Simulation summary

According to DFT (r2SCAN), LaNb₂Os₂ (I4/mmm, No. 139) has a unit cell volume (Z = 2) of 211.1 Å³.
At the r2SCAN+rVV10 level, LiBeN (P63/mmc) shows a unit cell volume of 45.90 Å³, a number of formula units Z of 2 and a volume per atom of 7.650 Å³.
According to SevenNet-l3i5 (machine-learned potential), PdB₂O₄ (C2/c, No. 15) has a unit cell volume (28 atoms) of 254.7 Å³.
According to r2SCAN+U+rVV10, VF2 (Pbcn) has a unit cell volume of 145.3 Å³ and a number of formula units Z of 4.
At the SCAN0 level, AgCuAsO₄ (I-4, No. 82) shows a unit cell volume (14 atoms) of 193.5 Å³.
At the DFT (PBEsol) level, Mg₂CdZnTe₄ (Pmm2, No. 25) shows a unit cell volume of 257.3 Å³ and a number of formula units Z of 1.
At the r2SCAN+SOC level, Sc₄Ir₂Cu (R-3m, No. 166) shows a unit cell volume (hexagonal axes) of 391.0 Å³, a number of atoms in the cell of 21 and a volume per atom of 18.62 Å³.
According to DFT (r2SCAN), Ti₅Se₄ (I4/m, No. 87) has a unit cell volume of 332.3 Å³, a number of atoms in the cell of 18 and a volume per atom of 18.46 Å³.
At the r2SCAN+rVV10 level, NaLaAu₂Sb₂ (P-6m2, No. 187) shows a unit cell volume (6 atoms) of 160.4 Å³ and a volume per atom of 26.74 Å³.
According to r2SCAN+rVV10, MgAl2MoTe2S4 (R3m) has a unit cell volume (hexagonal axes) of 667.2 Å³, a number of formula units Z of 3 and a volume per atom of 22.24 Å³.
At the DFT (r2SCAN) level, NbIrZn (P-6m2) shows a unit cell volume (3 atoms) of 45.58 Å³.
According to DFT (r2SCAN), Hf₃V₂In₃ (Immm, No. 71) has a unit cell volume of 310.5 Å³ and a number of formula units Z of 2.
According to r2SCAN+U, AgNiF₃ (C2/m, No. 12) has a unit cell volume (20 atoms) of 254.6 Å³.
According to hybrid DFT (HSE06), BaSr₂Sb₂ (P-3m1, No. 164) (remark: doubtful: two programs disagree under PBEsol) has a unit cell volume (5 atoms) of 214.0 Å³.
According to DFT (PBEsol), Ge5SiC2 (Pm) has a unit cell volume of 135.9 Å³ and a number of formula units Z of 1.
At the PET-OMat-S (machine-learned potential) level, WIrRh₂ (Cmcm, No. 63) shows a unit cell volume of 231.2 Å³, a number of atoms in the cell of 16 and a volume per atom of 14.45 Å³.
According to DFT (r2SCAN), ScRu₂P₂ (I4/mmm, No. 139) has a unit cell volume of 146.8 Å³, a number of formula units Z of 2 and a volume per atom of 14.68 Å³.
At the DFT (PBE) level, Hf₃As₂S₃ (P-62m, No. 189) shows a unit cell volume of 164.6 Å³ and a number of formula units Z of 1.
At the DFT (r2SCAN) level, In₃Hf₆N₄ (P-6m2, No. 187) shows a unit cell volume of 205.7 Å³, a number of atoms in the cell of 13 and a volume per atom of 15.82 Å³.
According to DFT (PBE), D022 VAl3 (I4/mmm) has a unit cell volume of 118.4 Å³ and a number of formula units Z of 2.
At the DFT (PBEsol) level, Sr₂RhFeGe₂ (P-4m2, No. 115) shows a unit cell volume (Z = 1) of 134.0 Å³.
According to DFT (r2SCAN), BaSrAl₂Si₂ (P-3m1, No. 164) has a unit cell volume (6 atoms) of 158.3 Å³ and a volume per atom of 26.39 Å³.
According to PET-OMat-S (machine-learned potential), NaCl-type SnAs has a unit cell volume of 194.8 Å³ and a number of formula units Z of 4.
At the DFT (r2SCAN) level, Li₂PaMoO₆ (P-1, No. 2) shows a unit cell volume (Z = 1) of 116.7 Å³.